Calculated properties

We ran MACE-MPA-0 (machine-learned potential) on monoclinic Mg₆Zr₂NbPb₃ [C2/m] and found that its unit cell volume (24 atoms) is 523.7 Å³ and its volume per atom is 21.82 Å³.
When tetragonal Ba₂Ca₂AsBiS [I4mm] is calculated with HSE06 hybrid DFT, the volume of the unit cell (Z = 2) is 480.7 Å³.